Calculations on YBiAlRhO6 (P-1) with r²SCAN yield a net magnetic moment of 0.00 μB/formula unit. Calculations on MnCo$_{2}$Zn (Fm$\bar{3}$m, no. 225) with HSE (remark: other calculations of this phase find no net moment) yield a net magnetic moment of 6.81 μB/formula unit. Calculations on WCo$_{4}$ (I4/m, no. 87) with r²SCAN (remark: another spin order may be lower) yield a net magnetic moment of 5.18 μB/formula unit. Calculations on HfZrVS6 (P312) with DFT-LDA (remark: another spin order may be lower) yield a net magnetic moment of 1.01 μB/formula unit. With r²SCAN, we obtain for HfMoNi2Ge4 (P4mm) (remark: another spin order may be lower) a net magnetic moment of 0.90 μB/formula unit. With r²SCAN, we obtain for CaZn$_{2}$AlSi (I4mm, no. 107) a net magnetic moment of 0.00 μB/formula unit. Calculations on NiAg$_{2}$Cu$_{4}$ (R3m, no. 160) with OFR2 yield a net magnetic moment of 0.16 μB/formula unit. With v2-sregTM, we obtain for α-PuSi$_{2}$ (remark: not the ground state) a net magnetic moment of 5.43 μB/formula unit. Calculations on HgSc2O4 (No. 227) with r²SCANh yield a net magnetic moment of 0.00 μB/formula unit. With r²SCAN, we obtain for Ti8GeSi7 (P-1) a net magnetic moment of 0.00 μB/formula unit. With rev-vdW-DF2, we obtain for YCCl (C2/m, no. 12) a net magnetic moment of 0.00 μB/formula unit. Calculations on TmSb (Fm-3m) with GGA-PBEsol (remark: other calculations of this phase find no net moment) yield a net magnetic moment of 1.51 μB/formula unit. Calculations on K$_{4}$BaP$_{2}$S (I4/mcm, no. 140) with r²SCAN yield a net magnetic moment of 0.00 μB/formula unit. With r²SCAN+rVV10, we obtain for Ir$_{2}$Te$_{2}$BrCl (Pmm2, no. 25) a net magnetic moment of 0.00 μB/formula unit. Calculations on RuP$_{3}$ (Im$\bar{3}$, no. 204) with GGA-PBE yield a net magnetic moment of 0.00 μB/formula unit. Calculations on CoNi$_{3}$Ag$_{4}$ (R3m, no. 160) with GGA-PBEsol (remark: another spin order may be lower) yield a net magnetic moment of 3.05 μB/formula unit.